DFT results

| Compound | Symmetry | Functional | Remark | Result |
|---|---|---|---|---|
| AgScO2(01-12) covered by MnF2(100) | - | r²SCAN+rVV10 | - | work of separation (WoS) 0.95 J m⁻²; minimum interfacial distance 2.03 angstrom; interface dipole potential step ΔV 0.96 eV |
| YMgGa3 | Cmcm | r²SCAN with the coupling to phonons | - | r2SCAN electronic specific heat coefficient γ, including any spin-orbit correction 6.66 mJ/(mol K²) |
| CaMg3C4N8 | R-3m | HSE06+BSE | - | binding energy of the lowest Q = 0 exciton 1.098 eV; n at 589 nm including e–h interaction 1.913 |
| ScRu3C | Pm-3m | r2SCAN | without LO-TO splitting | ω_max(Γ) 518 cm⁻¹ |